{"compound": "FeSc2TiO6", "space_group": "P1", "method": "r2SCAN+U", "calculated energy band gap [eV]": 2.05}